Fe<sub>2</sub>(OH)<sub>3</sub>Cl (iron(II) hydroxychloride) in P2<sub>1</sub>/c, #14 / r2SCAN+U shifted to the HSE06 gap / direct-transition absorption onset at α = 1 × 10⁴ cm⁻¹: 3.88 eV / computed offset of the absorption onset above the band gap: 0.53 eV / direct-transition absorption onset at α = 10 × 10⁴ cm⁻¹: 6.14 eV / 589 nm absorption coefficient due to k-conserving transitions: 0.00 per μm / ideal solar cell efficiency η (thickness L = 0.5 μm, direct absorption): 0.1 %
Zr<sub>3</sub>Rh<sub>2</sub>Au<sub>3</sub> in P-62m, #189 / r²SCAN / modulus of rigidity (G): 60.8 GPa / Young's modulus: 161 GPa / Poisson's coefficient ν: 0.33 / ρ<sub>calc</sub>: 12.1 g cm⁻³ / bulk modulus −V(∂P/∂V): 155 GPa / universal anisotropy index A^U: 0.06
ScIn<sub>2</sub>F<sub>5</sub> in C2/c, #15 / r2SCAN shifted to the HSE06 gap / static index of refraction (electronic only): 1.92 / high-frequency dielectric constant: 3.70 / 589 nm refractive index: 2.04 / birefringence in the long-wavelength limit: 0.274 / birefringence value (Δn) at λ = 589 nm: 0.399 / Abbe number V<sub>d</sub>: 9.5
I4/mmm TiAl<sub>3</sub>(112)/Fm-3m Cs<sub>2</sub>PbCl<sub>6</sub>(100) / r2SCAN+rVV10 (remark: this method failed a lab check: work of separation) / work of separation: 0.61 J/m2
Mg<sub>2</sub>Zn<sub>2</sub>Al in P4/mbm, #127, (100) surface plane, 16.5-Å-thick slab / HSEsol / density of states N(E) averaged over approximately E<sub>F</sub> ± 0.2 eV: 0.364 states/eV per atom
AgIn12Ga6 in R-3 / r²SCAN / DOS at the Fermi level: 0.39 per eV per atom
LaTeF in P6<sub>3</sub>/mmc, #194, evaluated at temperature T = 600 K / r²SCAN / κ<sub>L</sub> along a in a single 100 nm grain: 1.7 W/(m·K) / b-axis κ<sub>ph</sub> within one 100 nm crystallite: 1.7 W/(m·K) / intragranular κ<sub>lat</sub> along the c axis (grain size 100 nm): 2.0 W/(m·K)
CdI2-type germanium ditelluride / BEEF-vdW / enthalpy of formation: 0.06 eV per atom
C17H16O4S2 in C2/c / r2SCAN+rVV10 shifted to the HSE06 gap / RI at 589 nm (48° from the c axis): 1.60 / refractive index along the b axis at 589 nm: 2.03 / refractive index at 589 nm in a direction 32° from the a axis: 2.10
VRh/4H-SiC(000-1) / r²SCAN / interface energy E<sub>int</sub>: 0.75 J/m2
HfTi<sub>2</sub>Pd<sub>9</sub> in P4/mmm, #123 / r²SCAN / average Bader volume of Hf: 12.3 Å3 / average Bader volume of Ti: 9.7 Å3 / average Bader volume of Pd: 16.6 Å3
wurtzite cadmium(II) sulfide in P6<sub>3</sub>mc, #186, uniaxial [1-100] strain of -2.25% / LDA / lowest zone-centre optic mode frequency (negative when imaginary): 37.97 cm^-1
Pnnm RuSb<sub>2</sub>(101)/I4<sub>1</sub>/amd Mg<sub>2</sub>NF(001) heterojunction / r2SCAN+rVV10 with HSE06 band edges / valence band discontinuity ΔE<sub>v</sub> (positive if higher in the film): 1.65 eV / conduction band discontinuity ΔE<sub>c</sub> (positive if higher in the film): -1.51 eV
NbNiAuZn in P4mm, #99 / r²SCAN / 4d-projected electron count per Nb site in the occupied bands: 4.4 / normalized first moment of the occupied Nb 4d projected density of states about E<sub>F</sub>: -2.41 eV / 3d-projected electron count per Ni site in the occupied bands: 8.9 / normalized first moment of the occupied Ni 3d projected density of states about E<sub>F</sub>: -2.19 eV / 5d-projected electron count per Au site in the occupied bands: 9.7 / normalized first moment of the occupied Au 5d projected density of states about E<sub>F</sub>: -5.33 eV
La3Pd2Zn2Ge4 in Immm / r²SCAN / mean imaginary dielectric constant ε₂ due to interband transitions at wavelengths of 800 to 2500 nm: 25
ZrAgSi in P-6m2 / r²SCAN / average Zr Bader charge: 1.46 e / average Ag Bader charge: -0.85 e / average Si Bader charge: -0.61 e
In<sub>4</sub>Se<sub>3</sub> (tetraindium triselenide) in Pnnm, #58, evaluated at temperature T = 300 K / r2SCAN+rVV10 / 50% thermal conductivity accumulation frequency at 100 nm grain size: 28 cm^-1 / 90% thermal conductivity accumulation frequency at 100 nm grain size: 75 cm^-1
Y<sub>2</sub>InAl<sub>2</sub> in Cmmm, #65 / r²SCAN / worst-axis ρ<sub>0λ</sub>: 23.9 ×10⁻¹⁶ Ω m²
Mg<sub>3</sub>HgSe<sub>4</sub> in Pmn2<sub>1</sub>, #31, lithium dopant on a magnesium site, 4b site (0.25, 0.33, 0.5) / r2SCAN+rVV10 with HSE06 band edges (remark: further charges may be stable) / 300 K emission peak width (FWHM) for capture of a CBM electron by the 0 charge state: 0.43 eV
Zr2AuP in R-3m / r²SCAN / ε<sub>2</sub>^inter(3 eV): 11 / ε<sub>2</sub>^inter(5 eV): 9.5
BaAu<sub>2</sub>GeSeS<sub>3</sub> in P1, #1 / r2SCAN + spin-orbit coupling (remark: The undoped crystal's own electrons and holes change the coefficient by 10 μV/K or more up to 10¹⁸ per cm³ at 900 K, and the second set's often at heavier doping and lower temperature too. Those values hang on the gap, and on giving electrons and holes the same relaxation time. r2SCAN usually makes a gap too narrow. HSE06 gives these bands a gap of 1.44 eV) / intrinsic Seebeck coefficient at 600 K with DOS scattering: -364 uV/K / intrinsic Seebeck coefficient at 900 K with DOS scattering: -168 uV/K
Y<sub>2</sub>Ga<sub>2</sub>Al in P4/mbm, #127 / r²SCAN / electric field gradient (EFG) V<sub>zz</sub> at aluminum nuclei: -0.56 ×10²¹ V/m² / EFG asymmetry (Al): 0.00 / Al NQCC (absolute value): 2.00 MHz / highest-frequency Al NQR line: 0.599 MHz
Ba<sub>3</sub>PuRe<sub>2</sub>N<sub>8</sub> in P-3m1, #164 / r2SCAN shifted to the HSE06 gap / computed offset of the absorption onset above the band gap: 0.10 eV / direct-transition absorption onset at α = 10 × 10⁴ cm⁻¹: 2.83 eV / 589 nm absorption coefficient due to k-conserving transitions: 0.13 per μm / ideal solar cell efficiency η (thickness L = 0.5 μm, direct absorption): 18.1 %
ScTi5Fe6 in Immm / r²SCAN / mean imaginary dielectric constant ε₂ due to interband transitions at wavelengths of 800 to 2500 nm: 13